NASICON-type AgTi2(PO4)3 / r²SCAN / highest phonon frequency ω_max: 1242 1/cm / highest Γ-point LO phonon wavenumber: 1242 1/cm / first moment of the normalized phonon density of states: 478 1/cm / θD (from mean phonon frequency): 917 K / largest gap in the phonon spectrum: 308 1/cm / vibrational zero-point energy: 88.9 meV atom⁻¹
Fr2K2OI2 (space group I4/mmm) / r2SCAN+rVV10 / energy above hull (E_hull): 10 meV atom⁻¹ / theoretical density: 4.68 g/cm^3 / energy of formation including the spin-orbit interaction: -1.511 eV atom⁻¹
MgHfSb (space group P4/nmm) / r²SCAN / real relative permittivity (n² − k²) at 633 nm: 18 / ε″(633 nm): 15
Ti2Ge (space group P-62m) / PBEsol+DMFT at 600 K with a fixed double counting, paramagnetic / calculated paramagnetic-phase band gap from dynamical mean-field theory: 0.0 eV / m*/m_DFT from DMFT: 1.23 / linear specific-heat coefficient γ (DMFT, per f.u.): 4.6 mJ/(mol K²) / highest DMFT-calculated instantaneous local moment along the quantization axis: 1.65 μ_B / largest dynamically screened local magnetic moment along a single axis in the paramagnetic phase (DMFT): 0.14 μ_B
CrWO4 (space group Cmmm) / r2SCAN+U / shear modulus: 124 GPa / tensile modulus: 318 GPa / Poisson ratio (ν): 0.28 / theoretical density: 7.77 g/cm^3 / inverse volume compressibility: 242 GPa / universal elastic anisotropy index: 1.4
LaZrAg2Sb2 (space group P-3m1) / GGA-PBEsol / elastic constant C33: 84.11 GPa / elastic constant C44: 50.32 GPa / direction-averaged Drude plasma frequency: 3.063 eV / basal-plane Drude plasma energy ħω_p: 2.610 eV / Drude plasma frequency for light polarized along c: 3.811 eV / orientation-averaged ρλ product: 22.80 10⁻¹⁶ Ω m²
(102) SrMo2O4(AsO4)2 surface (space group P21/c) / r2SCAN+rVV10 / surface energy σ: 0.7 J/m²
Sc3Sn4 (space group Cmcm) / r²SCAN / mean atomic volume: 24 Å3/atom
Na2Ag2ThTe4 (space group C2/m) / r2SCAN+rVV10 / calculated direct band gap with SOC: 0.76 eV
Ti3Ta2Nb7 (space group Immm) / r²SCAN / R at λ = 450 nm: 50 % / R at λ = 550 nm: 49 % / R at λ = 633 nm: 57 % / R at λ = 650 nm: 60 %
Zr4AuGaN2 (space group P-6m2) / GGA-PBEsol / mean atomic volume: 16 Å3/atom
Ba3Ag2In9 (space group Immm) / r²SCAN / ε2^inter(0.5 eV): 63 / ε2^inter(0.75 eV): 43 / ε2^inter(1 eV): 40 / ε2^inter(1.25 eV): 40 / ε2^inter(1.5 eV): 32 / ε2^inter(2 eV): 25
NaEu(SO4)2 (space group P21/m) / HSE / calculated electronic band gap: 2.6 eV
Zr7Zn (space group Fm-3m) / r²SCAN / ε2^inter(0.5 eV): 108 / ε2^inter(0.75 eV): 72 / ε2^inter(1 eV): 43 / ε2^inter(1.25 eV): 37 / ε2^inter(1.5 eV): 31 / ε2^inter(2 eV): 14
TaNi2Al5 (space group I4/mmm), (100) surface, 9.8 Å film / GGA-PBEsol / electronic density of states near the Fermi level (within about 0.2 eV): 0.370 states/eV per atom
(110) CdGa4O7 surface (space group C2/c) / r²SCAN / surface energy σ: 1.2 J/m²
TiW2Be2C4 (space group R-3m), no spin / HSE / calculated electronic band gap: 0.0 eV
Mn8Ge (space group Fmmm) / r²SCAN / Bader volume averaged over Mn sites: 14.2 Å³ / Bader volume averaged over Ge sites: 19.6 Å³
ReP2O7 (space group P21) / r²SCAN / electron effective mass along an axis tilted 4 degrees from [10−1]: 3.8 m_0 / conduction-band effective mass along b: 4.2 m_0 / electron effective mass along an axis tilted 17 degrees from [101]: 25 m_0
BaLa2Ti3O10 (space group Cmcm) / r²SCAN / mean LO phonon frequency ωLO: 69 meV
TiTaGaC (space group P-6m2) / r²SCAN / L*: 74 / CIELAB a*: 4 / b* coordinate in CIELAB colour space: -3 / colour coordinate C* (CIELAB): 4
TiNbCo4 (space group Pmma), 2 + 2 superlattice / vdW-DF-cx (remark: doubtful: it includes the strain energy of another functional's geometry) / enthalpy of formation: -0.3 eV atom⁻¹
C3H9F5OSiTe (space group P21/c) / r2SCAN+rVV10 / 2p-projected electron count per O site in the occupied bands: 5.1 / O 2p-band center vs. VBM (occupied states): -3.31 eV / 5s-projected electron count per Te site in the occupied bands: 0.7 / Te 5s-band center vs. VBM (occupied states): -11.05 eV / 5p-projected electron count per Te site in the occupied bands: 1.0 / Te 5p-band center vs. VBM (occupied states): -7.08 eV
Hf3Zr3MnSb2 (space group P-62m) / r²SCAN / partial DOS of Hf 5d states at EF per eV and Hf atom: 0.50 / partial DOS of Zr 4d states at EF per eV and Zr atom: 0.56 / partial DOS of Mn 3d states at EF per eV and Mn atom: 0.38 / partial DOS of Sb 5s states at EF per eV and Sb atom: 0.004 / partial DOS of Sb 5p states at EF per eV and Sb atom: 0.044